Calculated properties

When In2GaSe3 (space group C2/m) is calculated with r²SCAN+D3(BJ), the D_calc is 5.342 g cm⁻³, the average nearest-neighbor distance is 2.548 Å, the length of lattice vector a is 16.95 Å, the cell parameter along the b axis is 3.922 Å, the cell length c is 10.21 Å and the β (conventional cell) is 100.9 deg. When CrWO3 (space group R-3) is calculated with r²SCAN+U, the D_calc is 8.76 g cm⁻³ and the energy relative to competing phases is 127 meV per atom. When a-In0.12Se0.88 is calculated with r²SCAN+rVV10, the material density is 4.558 g cm⁻³, the Young modulus is 15.362 GPa, the average coordination number is 2.487 and the bond length (mean) is 2.504 Å. When a-Zr0.57Hf0.43O2 is calculated with r²SCAN+rVV10 (remark: a learned potential made the glass), the material density is 7.27 g cm⁻³.